DFT results

FeRhSn₄ in I422
functional: r2SCAN
states at the Fermi level: 0.52 per eV per atom

WMoRh₂ in Pmm2
functional: r2SCAN
states at the Fermi level: 0.71 per eV per atom

NbVC in P3m1
functional: r2SCAN
states at the Fermi level: 0.32 per eV per atom

V4W4Mo5 in C2/m
functional: r2SCAN
states at the Fermi level: 0.48 per eV per atom

SrAu2Ga5 in Immm
functional: r2SCAN
states at the Fermi level: 0.31 per eV per atom

Y3HfAl8 in R3m
functional: r2SCAN
states at the Fermi level: 0.37 per eV per atom

Hf₃PtAl₃Si₂ in P6̄2m
functional: r2SCAN
states at the Fermi level: 0.71 per eV per atom

Ag₃TeS₃ in P2₁/m
functional: r2SCAN
states at the Fermi level: 0.27 per eV per atom